Simulation summary

Task: estimate the r2SCAN+rVV10 with HSE06 band edges result for the Hf2N2S (0001) (P-3m1)/InN (0001)B (P63mc) heterojunction, fit 2.
Answer: E_v(film) - E_v(substrate) 0.719 eV and E_c(film) - E_c(substrate) 1.78 eV

Task: estimate the r2SCAN+rVV10 result for Ba2AuPaTe5 (Cmc21).
Answer: energy above the ground-state hull 0.0 meV atom⁻¹, cohesion energy 4.40 eV atom⁻¹, calculated density 7.15 g/cc and formation energy per atom including spin-orbit coupling -1.337 eV atom⁻¹

Q: What does r2SCAN give for Hf2Ga2Al (C2/m)?
A: The mean Bader effective charge Q_B of Hf is 1.28 e, the mean Bader effective charge Q_B of Ga is -1.64 e and the mean Bader effective charge Q_B of Al is 0.72 e.

Q: What does r2SCAN give for Ba4Bi2O9 (P-1) (remark: without LO-TO splitting)?
A: The top zone-centre optical mode is 636 cm^-1.